{"compound": "SrAg4In", "space_group": "F-43m", "method": "PBEsol", "cell volume V (Z = 4) [Å³]": 496.2}
{"compound": "La₂Cu₂Cd", "space_group": "Cmmm, No. 65", "method": "SevenNet-l3i5 (machine-learned potential)", "cell volume V (Z = 2) [Å³]": 244.9}
{"compound": "CoNi₅Si₆", "space_group": "Pmm2, No. 25", "method": "PBEsol", "unit cell volume [Å³]": 134.8, "number of formula units Z": 1}
{"compound": "In₂AlGaN₃As", "space_group": "Cm, No. 8", "method": "PET-MAD-S 1.6 (machine-learned potential)", "unit cell volume (Z = 2) [Å³]": 250.3, "volume per atom [Å³]": 15.64}
{"compound": "ordered Nb₃Al₀.₅Ga₀.₅", "space_group": "Pm3̄, No. 200", "method": "mBEEF", "unit-cell volume [Å³]": 135.4, "number of atoms in the cell": 8}
{"compound": "Lu₅Ir₃", "space_group": "P6₃/mcm, No. 193", "method": "r2SCAN", "volume of the unit cell (16 atoms) [Å³]": 345.1, "volume per atom [Å³]": 21.57}
{"compound": "SrCa3Ni4C4", "space_group": "I-42m", "method": "HSE06", "volume of the conventional unit cell [Å³]": 391.0, "number of formula units Z": 2, "volume per atom [Å³]": 16.29}
{"compound": "SnZrSe4", "space_group": "I-4", "method": "PBE", "volume of the conventional unit cell (Z = 2) [Å³]": 414.1}
{"compound": "Hg₂ZnS₃", "space_group": "P3m1, No. 156", "method": "r2SCAN", "unit-cell volume (6 atoms) [Å³]": 142.4, "volume per atom [Å³]": 23.74}
{"compound": "Sr₂Mg(CO₃)₃", "space_group": "P31c, No. 159", "method": "r2SCAN", "unit cell volume (30 atoms) [Å³]": 369.9, "volume per atom [Å³]": 12.33}
{"compound": "TaReS₂Se₂", "space_group": "P3m1, No. 156", "method": "r2SCAN+rVV10", "cell volume V (6 atoms) [Å³]": 120.2}
{"compound": "Ge₂SeTe", "space_group": "R3m, No. 160", "method": "r2SCAN+rVV10", "cell volume V (hexagonal axes) [Å³]": 321.7, "number of formula units Z": 3}
{"compound": "Nb₂Mo₃", "space_group": "C2/m, No. 12", "method": "r2SCAN", "cell volume V (Z = 2) [Å³]": 164.9, "volume per atom [Å³]": 16.49}
{"compound": "SrAl₂P₂", "space_group": "P6₃/mmc, No. 194", "method": "r2SCAN+rVV10", "unit cell volume (Z = 2) [Å³]": 225.9}
{"compound": "LiCa4Sc3", "space_group": "Cmmm", "method": "HSE06", "conventional cell volume (16 atoms) [Å³]": 521.2}
{"compound": "Ti₄RuFe₃", "space_group": "I4/mmm, No. 139", "method": "SevenNet-l3i5 (machine-learned potential)", "unit cell volume (Z = 4) [Å³]": 425.7}